Computed values

* KGaSe2 (C2/c): DFT (PBEsol) cell volume V 466.2 Å³, number of formula units Z 4, volume per atom 29.14 Å³
* fluorite-type PtSn2 (Fm-3m): r2SCAN meta-GGA unit cell volume 271.6 Å³, number of formula units Z 4